Q: What does DFT (r2SCAN) give for the 237Np Mössbauer effect in monoclinic Na3NpTi2S6 (C2/m)?
A: The isomer shift (IS) at the Np site relative to NpAl2 is 7 mm/s.

Q: What does r2SCAN+U give for monoclinic K3UBr6 (P21/c)?
A: The formation energy from the elements is -1.93 eV per atom.

Q: What does DFT (r2SCAN) give for tetragonal HfTi3Fe4 (P4/mmm)?
A: The reflectance (λ = 450 nm) is 58 %, the reflectance (λ = 550 nm) is 58 %, the reflectance (λ = 633 nm) is 58 % and the reflectance (λ = 650 nm) is 57 %.

Task: estimate the r2SCAN with HSE06 band edges result for a native aluminum interstitial (Al_{i}) in cubic GaAl3N4 (P-43m) (under the most favorable growth conditions for the defect).
Answer: E_form (EF at midgap) 5.83 eV

Task: estimate the linear response in r2SCAN result for trigonal Sr3Ga2Ge4 (P31m).
Answer: λ 0.76

Task: estimate the DD-RSH-CAM result for a nickel substitutional on barium (Ni_{Ba}) in tetragonal BaTiO3 (remark: further charges may be stable; By its imaginary polar vibration the perfect crystal would distort at 0 K, and these numbers are for the undistorted form).
Answer: mean energy of the phonons coupled to electron capture by a center of charge +1 68 meV and classical electron capture barrier ΔEb (initial charge +1) 0.73 eV

Q: What does DFT (r2SCAN) give for Ba2IrPtZn6 (Fm-3m)?
A: The zz component of the Ba electric-field-gradient tensor in its principal axis system is 0.00 ×10²¹ V/m², the zz component of the Ir electric-field-gradient tensor in its principal axis system is 0.00 ×10²¹ V/m², the zz component of the Pt electric-field-gradient tensor in its principal axis system is 0.00 ×10²¹ V/m², the zz component of the Zn electric-field-gradient tensor in its principal axis system is -14.9 ×10²¹ V/m², the asymmetry parameter of the electric field gradient at Zn is 0.00 and the Zn quadrupolar coupling magnitude is 43.9 MHz.

Task: estimate the DFT (r2SCAN) result for Ag5AuZn2 (Pbam).
Answer: avg. Im ε_inter for λ from 800 to 2500 nm 29

Q: What does r2SCAN+rVV10 give for BaTeSe3 (P21/m)?
A: The pressure derivative of the band gap is -58.3 meV/GPa, the theoretical band gap volume deformation potential is 1.38 eV, the theoretical derivative of the smallest direct gap with respect to ln V is 1.38 eV and the bulk modulus (K) is 23.7 GPa.

Q: What does hybrid DFT (HSE06) give for C on N's site in MgNH (P6/m)?
A: The (+2/+3) charge transition level above the VBM is 0.42 eV, the (+2/+3) charge transition level below the CBM is 3.09 eV, the (0/+2) charge transition level above the VBM is 1.57 eV, the (0/+2) charge transition level below the CBM is 1.94 eV, the (−1/0) charge transition level above the VBM is 2.56 eV and the (−1/0) charge transition level below the CBM is 0.95 eV.

Q: What does DFT (r2SCAN) give for tetragonal Zr5Ru4Rh (P4/mmm)?
A: The elastic constant C11 is 329 GPa, the elastic constant C12 is 120 GPa, the elastic constant C13 is 121 GPa, the elastic constant C33 is 325 GPa, the elastic constant C44 is 63.6 GPa and the elastic constant C66 is 64.0 GPa.

Task: estimate the DFT (r2SCAN) result for trigonal Y3PBi2 (P-3m1).
Answer: lowest ω_opt(Γ) (< 0 if imaginary) 71.97 cm^-1